Calculations on HfNi₄Cd [F-43m] with AM05 yield a unit cell volume of 310.5 Å³, a number of atoms in the cell of 24 and a volume per atom of 12.94 Å³.
With PET-OMAD-S (machine-learned potential), we obtain for Ru2AlGa [P4/mmm] a unit cell volume (4 atoms) of 52.93 Å³ and a volume per atom of 13.23 Å³.
Calculations on Ba4Cu7Ge3P13 [R3c] with r²SCAN yield a unit cell volume (hexagonal axes, Z = 6) of 3109 Å³.
With r²SCAN, we obtain for InSb [P6₃/mmc] a unit cell volume (Z = 2) of 114.5 Å³ and a volume per atom of 28.62 Å³.
With revPBE+D3, we obtain for Bi₂ZnB₂O₇ [Pba2] a unit cell volume (Z = 4) of 588.5 Å³.
Calculations on Na2CdSSe [Cm] with r²SCAN yield a unit cell volume (Z = 2) of 236.8 Å³.
With MACE-MPA-0 (machine-learned potential), we obtain for NaKSeS [P3m1] a unit cell volume of 121.3 Å³ and a number of formula units Z of 1.
With r²SCAN, we obtain for AuBiAs [P2₁3] a unit cell volume of 288.8 Å³, a number of atoms in the cell of 12 and a volume per atom of 24.07 Å³.
Calculations on Ba₃Fe₂CuO₈ [Pmmm] with PBEsol yield a unit cell volume (14 atoms) of 178.7 Å³.
Calculations on Y₅Ti₃N₈ [R-3m] with r²SCAN yield a unit cell volume (hexagonal axes) of 597.6 Å³, a number of formula units Z of 3 and a volume per atom of 12.45 Å³.
With PBEsol, we obtain for NiSiC [F-43m] a unit cell volume of 125.3 Å³ and a number of formula units Z of 4.
Calculations on Nb₂Si [P6₂22] with PBEsol yield a unit cell volume of 287.8 Å³, a number of formula units Z of 6 and a volume per atom of 15.99 Å³.
With PBEsol, we obtain for CaYSe₂ [P4/mmm] a unit cell volume (4 atoms) of 95.24 Å³.
With r²SCAN, we obtain for Ti₅Sn [Cmcm] a unit cell volume of 859.7 Å³ and a number of formula units Z of 8.
Calculations on In6GaP3As4 [R3m] with SCAN+rVV10 yield a unit cell volume (hexagonal axes, Z = 3) of 1096 Å³.
Calculations on SnP [R3m] with rVV10 yield a unit cell volume (hexagonal axes) of 331.1 Å³ and a number of atoms in the cell of 12.
With rev-vdW-DF2, we obtain for ZrSn₂S₆ [P-31c] a unit cell volume of 417.3 Å³ and a number of atoms in the cell of 18.
Calculations on BaPdSb [P6₃/mmc] with PET-OMat-S (machine-learned potential) yield a unit cell volume of 184.1 Å³ and a number of formula units Z of 2.
Calculations on SrSi7N10 [Pc] with r²SCAN yield a unit cell volume (Z = 2) of 424.4 Å³.
Calculations on MgTaBi [P4/nmm] with PET-OMat-S (machine-learned potential) yield a unit cell volume of 137.3 Å³, a number of formula units Z of 2 and a volume per atom of 22.89 Å³.
Calculations on Pd3Hf [Pm-3m] with BEEF-vdW yield a unit cell volume of 65.52 Å³ and a number of atoms in the cell of 4.
Calculations on MoZn₃ [Pm-3m] with rev-vdW-DF2 yield a unit cell volume of 56.75 Å³ and a number of formula units Z of 1.
With MACE-MPA-0 (machine-learned potential), we obtain for ThHg₂ [P6₃/mmc] (remark: doubtful: it relaxed to a cell whose proportions differ from the given one's by over 8%) a unit cell volume of 154.0 Å³, a number of atoms in the cell of 6 and a volume per atom of 25.67 Å³.
Calculations on BiSb3Te6 [Imm2] with SevenNet-l3i5 (machine-learned potential) yield a unit cell volume of 661.0 Å³ and a number of atoms in the cell of 20.
With rev-vdW-DF2, we obtain for NbW₂MoS₅Te₃ [Pm] a unit cell volume (12 atoms) of 251.0 Å³.
Calculations on Cd₂NiC₁₀N₄O₈H₁₄Cl₄ [P-1] with HSE06 yield a unit cell volume (43 atoms) of 549.4 Å³ and a volume per atom of 12.78 Å³.
With PBE, we obtain for HgZn₂S₂Se [P3m1] a unit cell volume of 280.7 Å³ and a number of atoms in the cell of 12.
With r²SCAN, we obtain for YCo₂Ga₂ [P4/nmm] a unit cell volume (Z = 2) of 159.9 Å³ and a volume per atom of 15.99 Å³.
With r²SCAN, we obtain for V₁₀InGa [C2/m] a unit cell volume of 334.9 Å³ and a number of formula units Z of 2.
With r2SCAN+U, we obtain for TlBa₂FeO₅ [Ima2] a unit cell volume of 599.8 Å³ and a number of atoms in the cell of 36.
Calculations on In₄SnSe₄ [Pa-3] with PET-MAD-S 1.6 (machine-learned potential) yield a unit cell volume (Z = 8) of 2151 Å³ and a volume per atom of 29.87 Å³.
Calculations on Mg2ScTi3C2Sn2 [Fmmm] with SevenNet-0 (machine-learned potential) yield a unit cell volume (40 atoms) of 656.5 Å³.